crystal	symmetry	system	theory	remark	result
LiSr2CN2Br3	No. 227	self-trapped hole	DFT-r2SCAN	-	polaron binding energy 0.70 eV; level position above the VBM 1.60 eV; structural distortion energy ΔE_dist 0.90 eV; hopping barrier 0.13 eV
O'-form P2O5	-	self-trapped hole	r²SCAN+rVV10	-	polaron binding energy 1.09 eV; level position above the VBM 2.62 eV; structural distortion energy ΔE_dist 1.53 eV; hopping barrier 0.52 eV
Al2CS	No. 115	self-trapped electron	DFT-r2SCAN	no self-trapped carrier was found	polaron binding energy 0.00 eV